Calculated properties

| compound | space group | functional | result |
|---|---|---|---|
| trigonal Sc$_7$Mg$_2$ | P$\bar{3}$1m, #162 | DFT (r2SCAN) | conventional cell volume (Z = 1) 222.2 Å³ |
| triclinic C$_{11}$H$_{10}$N$_4$ | P$\bar{1}$, #2 | r²SCAN+rVV10 | volume of the unit cell (Z = 2) 447.5 Å³ |
| vacancy-ordered double perovskite Cs$_2$PbCl$_6$ | - | DFT (r2SCAN) | unit-cell volume 1173 Å³; number of formula units Z 4 |
| Ta2SiGe | Pmmm | MACE-MPA-0 (machine-learned potential) | cell volume V (4 atoms) 65.35 Å³ |